formula & space group & theory & remark & result \\
\hline
EuIrSn₂ & Cmcm, #63 & r2SCAN meta-GGA & - & volume of the unit cell 370.6 Å³; number of formula units Z 4 \\
In₃NiO₆ & P2₁/c, #14 & r2SCAN+U & - & unit cell volume (Z = 2) 228.6 Å³; volume per atom 11.43 Å³ \\
As₂AuK₅ & P6₃/mmc, #194 & r2SCAN+rVV10 & - & cell volume 535.5 Å³; number of atoms in the cell 16 \\
Ge₃Lu₅ & P6₃/mcm, #193 & GGA-PBE & - & volume of the conventional unit cell (16 atoms) 370.2 Å³ \\
BaMg2PtAu & Fmm2 & SCAN+rVV10 & - & unit-cell volume 462.6 Å³; number of formula units Z 4; volume per atom 23.13 Å³ \\
AgIrMoRu & P3m1, #156 & PET-MAD-S 1.6 (machine-learned potential) & - & cell volume (Z = 1) 59.93 Å³ \\
CuIrTi₂ & P2₁/m, #11 & DFT-LDA & - & volume of the conventional unit cell (8 atoms) 112.0 Å³ \\
L10 AuPd & P4/mmm, #123 & PET-MAD-S 1.6 (machine-learned potential) & - & unit cell volume 32.64 Å³; number of formula units Z 1 \\
F₃KPb & R3c, #161 & PBE0 & - & unit cell volume (hexagonal axes, Z = 6) 607.8 Å³ \\
Fe3Pt2Ni & P4/mmm & HSE06 hybrid DFT & doubtful: the cells may be in different spin or electronic states, so their differences needn't come from the stated change & volume of the unit cell 80.98 Å³; number of atoms in the cell 6; volume per atom 13.50 Å³ \\
Ti2TaAl & Fm-3m & LAK & - & cell volume V 275.6 Å³; number of formula units Z 4 \\
Zr3Si5C8 & P3m1 & GGA-PBE & - & volume of the unit cell (Z = 1) 202.7 Å³ \\